Simulation summary

- LuVBi2 (space group I4/mmm): r2SCAN+rVV10 volume of the conventional unit cell 419.2 Å³, number of atoms in the cell 16, volume per atom 26.20 Å³
- MoTa₂Ti (space group Pm-3m): DFT-PBEsol volume of the unit cell 266.3 Å³, number of atoms in the cell 16
- BaFe₂Te₃ (space group Cmcm): PET-OMat-S (machine-learned potential) cell volume V (24 atoms) 712.5 Å³, volume per atom 29.69 Å³
- ferroelectric LiNbO₃ (space group R3c): AM05 volume of the conventional unit cell (hexagonal axes, Z = 6) 324.6 Å³
- LiO₅SiTa (space group Cc): DFT-PBE cell volume V 394.6 Å³, number of atoms in the cell 32
- AgInTe₂ (space group P-4m2): DFT-PBEsol unit cell volume 132.0 Å³, number of atoms in the cell 4, volume per atom 33.00 Å³
- BaPbZr2O6 (space group P4/mmm): DFT (LDA) unit-cell volume 141.0 Å³, number of atoms in the cell 10
- Sc2Pt4Ga3 (space group C2/m): DFT-r2SCAN volume of the unit cell (Z = 2) 304.9 Å³
- BaO₆SrTi₂ (space group P4mm): DFT-r2SCAN volume of the unit cell (10 atoms) 124.3 Å³, volume per atom 12.43 Å³
- TiVGe2Si2 (space group C2): DFT-r2SCAN volume of the unit cell (12 atoms) 169.8 Å³
- Fe₅In (space group P-3m1): MS-PBEl unit-cell volume 78.14 Å³, number of formula units Z 1
- Bi2TiAlO6 (space group P4/mmm): MACE-MPA-0 (machine-learned potential) volume of the unit cell (10 atoms) 117.6 Å³
- Mg₃SSe₂ (space group P3m1): PET-OMAD-S (machine-learned potential) cell volume (Z = 1) 149.4 Å³
- CGe2Si7 (space group R3m): DFT-PBEsol cell volume V (hexagonal axes) 557.1 Å³, number of atoms in the cell 30
- WCo2 (space group Immm): SevenNet-0 (machine-learned potential) unit cell volume (6 atoms) 73.69 Å³, volume per atom 12.28 Å³
- Li4V3O8 (space group P4332): r2SCAN+U unit cell volume 559.2 Å³, number of formula units Z 4